{"compound": "monoclinic ordered Ba2Cd0.5Zn0.5P2", "space_group": "Cm", "method": "a learned potential, harmonic, on a structure that the potential relaxed and DFT didn't", "MLIP ratio of the top to the bottom of the first phonon gap (1 if gapless)": 1.16, "ZPE (MLIP) [meV per atom]": 27.0, "vibrational contribution to the entropy at T = 298 K (ML potential) [J/(mol K)]": 191.5}
{"compound": "La4Pb3", "space_group": "I-43d", "method": "PBEsol, quasi-harmonic to first order, at constant pressure, with the electrons' part, if any", "constant-pressure heat capacity at room temperature calculated with PBEsol [J/(mol K)]": 176.4}
{"compound": "cubic aluminium (Al)", "space_group": "Fm-3m", "lab value": "linear thermal expansion coefficient = 25 10⁻⁶/K (at STP), Grüneisen parameter = 2.09 (298 K, from thermodynamic data), heat capacity = 24.3 J/(mol K) (300 K), standard entropy = 6.769 cal/(mol K) (298.1 K, low-temperature calorimetry)", "method": "PBEsol", "average linear thermal expansion coefficient at room temperature [ppm/K]": 19.17, "overall Grueneisen parameter (T = 300 K)": 2.013, "heat capacity C_p at room temperature [J/(mol K)]": 23.79, "entropy (298.15 K) [J/(mol K)]": 26.85}
{"compound": "rock-salt lithium bromide (LiBr)", "space_group": "Fm-3m", "system": "external pressure of 5 GPa", "lab value": "LiBr (Fm-3m) at ambient pressure: Grüneisen parameter = 1.7 (298 K, thermal expansion), standard entropy = 74.3 J/(mol K) (298 K); LiBr (NaCl type, Fm-3m) at ambient pressure: linear thermal expansion coefficient = 50 10⁻⁶/K; LiBr (rock salt, Fm-3m) at ambient pressure: heat capacity = 49 J/(mol K) (295 K)", "method": "PET-OMAD-S (machine-learned potential)", "average linear thermal expansion coefficient at room temperature [ppm/K]": 15.78, "overall Grueneisen parameter (T = 300 K)": 1.139, "heat capacity C_p at room temperature [J/(mol K)]": 46.50, "entropy (298.15 K) [J/(mol K)]": 63.46}
{"compound": "tetragonal Br1 Cl1 H2 Sr2", "space_group": "P4mm", "method": "PBEsol", "average linear thermal expansion coefficient at room temperature [ppm/K]": 21.41, "overall Grueneisen parameter (T = 300 K)": 1.606, "heat capacity C_p at room temperature [J/(mol K)]": 114.72, "entropy (298.15 K) [J/(mol K)]": 167.88}
{"compound": "tetragonal Co1 Cu1 Hf2 Sn2", "space_group": "I-42d", "system": "element: Sn", "method": "PBEsol, harmonic", "ratio of upper to lower edge frequency of the lowest phonon band gap (PBEsol, 1 if no gap)": 1.08, "E_ZPE from PBEsol phonons [meV per atom]": 29.9, "vibrational entropy at 298 K (PBEsol) [J/(mol K)]": 202.8, "average Sn vibrational frequency (PBEsol) [cm-1]": 151, "mean force constant of Sn (PBEsol) [N/m]": 174, "one-dimensional root mean square displacement of tin atoms at 0 K (PBEsol) [angstrom]": 0.0326}
{"compound": "Ac2ThO4I2", "space_group": "I4/mmm", "method": "r²SCAN+rVV10, harmonic", "upper-to-lower edge frequency ratio of the lowest phonon band gap (r2SCAN, 1 if no gap)": 1, "r2SCAN ZPE [meV per atom]": 40.7, "lattice vibrational entropy (r2SCAN, T = 298 K) [J/(mol K)]": 286.2}
{"compound": "rock-salt barium monoselenide (BaSe)", "lab value": "standard entropy = 90.8 J/(mol K) (B1, 298.15 K)", "method": "PBEsol", "average linear thermal expansion coefficient at room temperature [ppm/K]": 13.93, "overall Grueneisen parameter (T = 300 K)": 1.459, "heat capacity C_p at room temperature [J/(mol K)]": 49.84, "entropy (298.15 K) [J/(mol K)]": 91.42}
{"compound": "tetragonal ordered Cs0.5Rb0.5F", "space_group": "P4/mmm", "method": "PET-OMAD-S (machine-learned potential)", "average linear thermal expansion coefficient at room temperature [ppm/K]": 41.20, "overall Grueneisen parameter (T = 300 K)": 1.974, "heat capacity C_p at room temperature [J/(mol K)]": 51.96, "entropy (298.15 K) [J/(mol K)]": 89.16}
{"compound": "hexagonal Au1 Hg1 Yb1", "space_group": "P-62m", "method": "PBEsol, quasi-harmonic to first order, at constant pressure, with the electrons' part, if any", "constant-pressure heat capacity at room temperature calculated with PBEsol [J/(mol K)]": 78.3}
{"compound": "hexagonal Al1 Zr1", "space_group": "P-6m2", "method": "PBEsol, harmonic", "ratio of upper to lower edge frequency of the lowest phonon band gap (PBEsol, 1 if no gap)": 1, "E_ZPE from PBEsol phonons [meV per atom]": 37.8, "vibrational entropy at 298 K (PBEsol) [J/(mol K)]": 56.6}
{"compound": "hexagonal strontium digallide (SrGa2)", "space_group": "P6/mmm", "method": "PET-OMAD-S (machine-learned potential)", "entropy (298.15 K) [J/(mol K)]": 126.15}